{"compound": "calcium uranium oxide (CaUO4)", "space_group": "Fd-3m, no. 227", "method": "DFT-r2SCAN", "magnetic moment [μB per formula unit]": 0.00}
{"compound": "SmOBr", "space_group": "P4/nmm, no. 129", "method": "rev-vdW-DF2", "remark": "other calculations of this phase find no net moment", "magnetic moment [μB per formula unit]": 5.00}
{"compound": "Ru2Ni2GeSi", "space_group": "P4mm, no. 99", "method": "rev-vdW-DF2", "remark": "another spin order may be lower", "net magnetic moment [μB per formula unit]": 1.42}
{"compound": "Fe3GeTe2", "space_group": "P6_3/mmc, no. 194", "method": "rVV10", "total spin moment [μB per formula unit]": 6.29}
{"compound": "dysprosium copper boride (DyCu3B2)", "space_group": "P6/mmm, no. 191", "method": "DFT-HSE06", "remark": "another spin order may be lower", "total spin moment [μB/formula unit]": 5.15}
{"compound": "lanthanum zinc oxide (La2ZnO4)", "space_group": "Pnma, no. 62", "method": "r2SCAN+D4", "magnetic moment [μB/formula unit]": 0.00}
{"compound": "lithium cadmium indium sulfide (LiCd2InS4)", "space_group": "P2/m, no. 10", "method": "HSE06+D3", "total spin moment [μB/formula unit]": 0.00}
{"compound": "CaZn(SeCN)4", "space_group": "P-1, no. 2", "method": "DFT-r2SCAN", "net moment [μB/formula unit]": 0.00}
{"compound": "L12 MnZn3", "space_group": "Pm-3m, no. 221", "method": "optB86b-vdW", "remark": "not the ground state", "total magnetic moment [μB per formula unit]": 2.51}
{"compound": "Ti7FeN2", "space_group": "Fm-3m", "method": "DFT-PBEsol", "remark": "not the ground state", "magnetic moment per formula unit [μB]": 1.72}
{"compound": "LiRh2Al", "space_group": "Fm-3m", "method": "DFT-r2SCAN", "total spin moment [μB per formula unit]": 0.00}
{"compound": "platinum sulfide (PtS)", "space_group": "P4_2/m, no. 84", "method": "DFT-HSE06", "net moment [μB/formula unit]": 0.00}